Calculated properties

According to r2SCAN meta-GGA, RbSF5 [Pnma] has a u_rms(F) along a at 298 K of 0.233 Å, a r.m.s. amplitude of vibration of fluorine parallel to the b axis at 298 K of 0.217 Å and an rms displacement of F along c at 298 K of 0.200 Å.
At the r2SCAN meta-GGA level, La4Al2O9 [P21/c] shows a u_rms(O) along a at 298 K of 0.091 Å, a r.m.s. amplitude of vibration of oxygen parallel to the b axis at 298 K of 0.089 Å and an rms displacement of O along c at 298 K of 0.097 Å.
According to r2SCAN meta-GGA, Ba2SiN2 [Cmce] has a u_rms(Ba) along a at 298 K of 0.110 Å, a r.m.s. amplitude of vibration of barium parallel to the b axis at 298 K of 0.101 Å, an rms displacement of Ba along c at 298 K of 0.106 Å, a u_rms(Si) along a at 298 K of 0.120 Å, a r.m.s. amplitude of vibration of silicon parallel to the b axis at 298 K of 0.091 Å and an rms displacement of Si along c at 298 K of 0.101 Å.
At the r2SCAN+U level, CrSnMoO6 [P42nm] shows an rms displacement of Cr along c at 298 K of 0.050 Å, a square root of the mean-square displacement (MSD) of Cr along an axis normal to c at 298 K of 0.055 Å, an rms displacement of Sn along c at 298 K of 0.050 Å, a square root of the mean-square displacement (MSD) of Sn along an axis normal to c at 298 K of 0.056 Å, an rms displacement of Mo along c at 298 K of 0.048 Å and a square root of the mean-square displacement (MSD) of Mo along an axis normal to c at 298 K of 0.053 Å.
According to r2SCAN meta-GGA, Nb3B2 [P4/mbm] has an rms displacement of Nb along c at 298 K of 0.046 Å, a square root of the mean-square displacement (MSD) of Nb along an axis normal to c at 298 K of 0.046 Å, an rms displacement of B along c at 298 K of 0.065 Å and a square root of the mean-square displacement (MSD) of B along an axis normal to c at 298 K of 0.064 Å.
At the r2SCAN+rVV10 level, Sr4SbAsO [I4mm] shows an rms displacement of O along c at 298 K of 0.123 Å and a square root of the mean-square displacement (MSD) of O along an axis normal to c at 298 K of 0.083 Å.
At the r2SCAN+U level, ZnNi4O5 [C2/m] shows a u_rms(Zn) along a at 298 K of 0.070 Å, a r.m.s. amplitude of vibration of zinc parallel to the b axis at 298 K of 0.069 Å, an rms displacement of Zn along c at 298 K of 0.069 Å, a u_rms(Ni) along a at 298 K of 0.061 Å, a r.m.s. amplitude of vibration of nickel parallel to the b axis at 298 K of 0.060 Å and an rms displacement of Ni along c at 298 K of 0.061 Å.
According to r2SCAN meta-GGA, SrCa3IrO6 [C2] has a u_rms(Sr) along a at 298 K of 0.075 Å, a r.m.s. amplitude of vibration of strontium parallel to the b axis at 298 K of 0.076 Å, an rms displacement of Sr along c at 298 K of 0.073 Å, a u_rms(Ca) along a at 298 K of 0.078 Å, a r.m.s. amplitude of vibration of calcium parallel to the b axis at 298 K of 0.089 Å and an rms displacement of Ca along c at 298 K of 0.085 Å.